Task: estimate the r²SCAN result for Gd5Ru2O12 (C2/m).
Answer: attenuation length at a wavelength of 30.4 nm from time-dependent DFT 12.4 nm, attenuation length at a wavelength of 58.4 nm from time-dependent DFT 9.9 nm, TD-DFT reflectivity R at λ = 30.4 nm 2.54 % and TD-DFT reflectivity R at λ = 58.4 nm 5.1 %